Simulation summary

r2SCAN run on Ho5Si3C [#193] finished: average interband ε₂ between 800 and 2500 nm = 22
r2SCAN run on Ti3AlN [#12] finished: average interband ε₂ between 800 and 2500 nm = 38